DFT (r2SCAN) predicts that Li4Mg2HgTl in P-4m2 has an interband ε2 (0.5 eV) of 67, an interband ε2 (0.75 eV) of 36, an interband ε2 (1 eV) of 15, an interband ε2 (1.25 eV) of 8.1, an interband ε2 (1.5 eV) of 4.4 and an interband ε2 (2 eV) of 1.9.

DFT (r2SCAN) gives SrRhCuSb2 in P4/nmm an interband ε2 (3 eV) of 11 and an interband ε2 (5 eV) of 8.8.

DFT (r2SCAN) gives MgIr2In2 in Immm an interband ε2 (0.5 eV) of 19, an interband ε2 (0.75 eV) of 27, an interband ε2 (1 eV) of 33, an interband ε2 (1.25 eV) of 21, an interband ε2 (1.5 eV) of 20 and an interband ε2 (2 eV) of 16.

DFT (r2SCAN) gives LaAu2ZnSi in I-4m2 an interband ε2 (0.5 eV) of 30, an interband ε2 (0.75 eV) of 34, an interband ε2 (1 eV) of 29, an interband ε2 (1.25 eV) of 27, an interband ε2 (1.5 eV) of 25 and an interband ε2 (2 eV) of 24.

DFT (r2SCAN) gives SrPt4Si4 in I422 an interband ε2 (0.5 eV) of 32, an interband ε2 (0.75 eV) of 14, an interband ε2 (1 eV) of 9.5, an interband ε2 (1.25 eV) of 11, an interband ε2 (1.5 eV) of 10 and an interband ε2 (2 eV) of 9.4.

DFT (r2SCAN) predicts that BaPt2Au4 in I4/mmm has an interband ε2 (3 eV) of 11 and an interband ε2 (5 eV) of 6.1.

DFT (r2SCAN) predicts that WPd9Cu2 in P4/mmm has an interband ε2 (0.5 eV) of 91, an interband ε2 (0.75 eV) of 80, an interband ε2 (1 eV) of 60, an interband ε2 (1.25 eV) of 47, an interband ε2 (1.5 eV) of 43 and an interband ε2 (2 eV) of 27.

DFT (r2SCAN) predicts that Ba3Bi4O12 in Im-3m has an interband ε2 (0.5 eV) of 18, an interband ε2 (0.75 eV) of 5.7, an interband ε2 (1 eV) of 2.6, an interband ε2 (1.25 eV) of 1.2, an interband ε2 (1.5 eV) of 0.65 and an interband ε2 (2 eV) of 1.3.

r2SCAN+rVV10 gives NaAuTe in P63/mmc an interband ε2 (0.5 eV) of 16, an interband ε2 (0.75 eV) of 11, an interband ε2 (1 eV) of 7.0, an interband ε2 (1.25 eV) of 5.6, an interband ε2 (1.5 eV) of 4.8 and an interband ε2 (2 eV) of 4.2.

DFT (r2SCAN) predicts that FeCuSb2 in P-3m1 has an interband ε2 (0.5 eV) of 88, an interband ε2 (0.75 eV) of 69, an interband ε2 (1 eV) of 50, an interband ε2 (1.25 eV) of 36, an interband ε2 (1.5 eV) of 32 and an interband ε2 (2 eV) of 24.

DFT (r2SCAN) gives hexagonal Mg2Ni in P6222 an interband ε2 (3 eV) of 13 and an interband ε2 (5 eV) of 2.9.

DFT (r2SCAN) gives Fe2RuGa in P4/mmm an interband ε2 (0.5 eV) of 57, an interband ε2 (0.75 eV) of 43, an interband ε2 (1 eV) of 37, an interband ε2 (1.25 eV) of 34, an interband ε2 (1.5 eV) of 32 and an interband ε2 (2 eV) of 26.

DFT (r2SCAN) gives YMgRh2 in Fm-3m an interband ε2 (0.5 eV) of 6.2, an interband ε2 (0.75 eV) of 48, an interband ε2 (1 eV) of 46, an interband ε2 (1.25 eV) of 35, an interband ε2 (1.5 eV) of 19 and an interband ε2 (2 eV) of 17.

DFT (r2SCAN) predicts that Mg5NiPd2In2 in P4/mbm has an interband ε2 (0.5 eV) of 158, an interband ε2 (0.75 eV) of 79, an interband ε2 (1 eV) of 47, an interband ε2 (1.25 eV) of 27, an interband ε2 (1.5 eV) of 22 and an interband ε2 (2 eV) of 16.

DFT (r2SCAN) predicts that CaMg2Zn in Cmcm has an interband ε2 (3 eV) of 6.7 and an interband ε2 (5 eV) of 2.7.

DFT (r2SCAN) predicts that Zr3NiIr2ZnGa2 in Amm2 has an interband ε2 (0.5 eV) of 98, an interband ε2 (0.75 eV) of 39, an interband ε2 (1 eV) of 23, an interband ε2 (1.25 eV) of 23, an interband ε2 (1.5 eV) of 27 and an interband ε2 (2 eV) of 24.

DFT (r2SCAN) predicts that LaScGa2Al2 in P-3m1 has an interband ε2 (3 eV) of 15 and an interband ε2 (5 eV) of 9.6.

DFT (r2SCAN) gives CoNiZnSn in F-43m an interband ε2 (3 eV) of 10 and an interband ε2 (5 eV) of 9.5.

DFT (r2SCAN) predicts that NbNi2Zn2 in Cmmm has an interband ε2 (0.5 eV) of 53, an interband ε2 (0.75 eV) of 57, an interband ε2 (1 eV) of 52, an interband ε2 (1.25 eV) of 41, an interband ε2 (1.5 eV) of 32 and an interband ε2 (2 eV) of 20.

DFT (r2SCAN) predicts that Ag9InGa2 in P4/mmm has an interband ε2 (3 eV) of 5.2 and an interband ε2 (5 eV) of 3.7.

DFT (r2SCAN) gives LaAu2Al in R-3m an interband ε2 (3 eV) of 8.3 and an interband ε2 (5 eV) of 7.0.

DFT (r2SCAN) gives Mg3Ga2Sn2 in C2/m an interband ε2 (3 eV) of 26 and an interband ε2 (5 eV) of 3.8.

DFT (r2SCAN) gives Ca3AgGa3Ge2 in P-62m an interband ε2 (0.5 eV) of 6.9, an interband ε2 (0.75 eV) of 12, an interband ε2 (1 eV) of 23, an interband ε2 (1.25 eV) of 45, an interband ε2 (1.5 eV) of 31 and an interband ε2 (2 eV) of 35.

DFT (r2SCAN) gives BaMg5Cu2 in Immm an interband ε2 (0.5 eV) of 90, an interband ε2 (0.75 eV) of 57, an interband ε2 (1 eV) of 32, an interband ε2 (1.25 eV) of 22, an interband ε2 (1.5 eV) of 17 and an interband ε2 (2 eV) of 11.